Computed values

Compound; Symmetry; Method; Cohesive energy gain due to electron correlation [eV atom⁻¹]
alpha-alumina; R-3c, No. 167; derived from AFQMC on cohesion (with the RPA's size correction); 1.92